With r2SCAN+rVV10, we obtain for CsAu3Te2 [P-3m1] a cell volume (Z = 1) of 199.7 Å³.

With PBEsol, we obtain for Co2LiGe [Fm-3m] a cell volume (16 atoms) of 168.8 Å³ and a volume per atom of 10.55 Å³.